tetragonal Ca1 Cu2 Si2 [I4/mmm] was studied in PET-MAD-S 1.6 (machine-learned potential), where its cell volume V (Z = 2) equals 160.1 Å³.
Within HSE06, orthorhombic Cu1 K3 Sn4 [Pmmn] is found to have a cell volume V of 579.4 Å³ and a number of formula units Z of 2.
Within SevenNet-l3i5 (machine-learned potential), rhombohedral Cu3 Ir1 Ni1 Ta1 [R3m] is found to have a cell volume V (hexagonal axes) of 228.6 Å³ and a number of formula units Z of 3.
Within r2SCAN+rVV10, SrMo2N3 [P-6m2] is found to have a cell volume V of 69.00 Å³, a number of atoms in the cell of 6 and a volume per atom of 11.50 Å³.